Calculated properties

Formula & Symmetry & Functional & Result \\
\hline
AuAg & R-3m & PET-OMAD-S (machine-learned potential) & entropy (298.15 K) 88.18 J/(mol K) \\
Pt$_5$SiAs & #123 & r²SCAN & energy above the hull (EAH) 166 meV/atom; atomization energy per atom 5.45 eV/atom; total DOS at the Fermi energy 0.57 per eV per atom; unrenormalized Sommerfeld coefficient γ$_0$ 9.38 mJ/(mol K²); density 16.38 g/cm3; E$_{form}$ (SOC) -0.272 eV/atom \\
CaRu$_2$P$_2$ & #139 & r²SCAN & energy above the hull (EAH) 0.0 meV/atom; atomization energy per atom 5.32 eV/atom; total DOS at the Fermi energy 0.25 per eV per atom; unrenormalized Sommerfeld coefficient γ$_0$ 2.95 mJ/(mol K²); density 6.24 g/cm3 \\
Rb$_2$Mg$_5$Pb$_3$ & #139 & r²SCAN & energy above the hull (EAH) 0.0 meV/atom; atomization energy per atom 2.08 eV/atom; total DOS at the Fermi energy 0.38 per eV per atom; unrenormalized Sommerfeld coefficient γ$_0$ 9.0 mJ/(mol K²); density 4.86 g/cm3; E$_{form}$ (SOC) -0.248 eV/atom \\
NbSn2 & I4/mcm & PBEsol+DMFT & Sommerfeld coefficient γ 5.133 mJ/(mol K²) \\
CsRb$_6$KO & #1 & r²SCAN & energy above the hull (EAH) 26 meV/atom; atomization energy per atom 1.35 eV/atom; total DOS at the Fermi energy 0.63 per eV per atom; unrenormalized Sommerfeld coefficient γ$_0$ 13.32 mJ/(mol K²); density 1.78 g/cm3 \\
B2 ruthenium monoaluminide (RuAl) & - & LDA & orientation-averaged linear thermal expansion coefficient α$_L$(300 K) 7.656 ppm/K; Grüneisen parameter at 300 K 1.842; heat capacity C$_p$ at 300 K 45.68 J/(mol K); entropy (298.15 K) 50.20 J/(mol K) \\
Ti$_5$VMn$_4$ & #123 & r²SCAN & energy above the hull (EAH) 48 meV/atom; atomization energy per atom 4.18 eV/atom; total DOS at the Fermi energy 1.05 per eV per atom; unrenormalized Sommerfeld coefficient γ$_0$ 24.6 mJ/(mol K²); density 5.73 g/cm3 \\